Simulation summary

r²SCAN gives AgSnTm (P63mc, hexagonal) a real part of the relative permittivity at 633 nm of 16 and an ε″(633 nm) of 34. HSE06 gives FeZrI6 (P-31m) a theoretical minimum direct band gap of 2.66 eV and a theoretical electronic band gap Eg with SOC included of 2.37 eV. r²SCAN gives Ag2Mo2O7 (P-1) a hole effective mass mh* at 15° from the b* axis of 1.7 m₀, a hole effective mass at 17° from the a* axis of 4.6 m₀ and a hole mass 22° off the c-axis of 16 m₀. r2SCAN + SOC predicts that CoMoP2Sr (I-4m2, tetragonal) has a μ_orb of Mo (spins ∥ [110]) of -0.005 μB, a μ_orb of Co (spins ∥ [110]) of 0.077 μB, a μ_orb of Mo (spins ∥ [1 −1 0]) of 0.005 μB and a μ_orb of Co (spins ∥ [1 −1 0]) of 0.073 μB.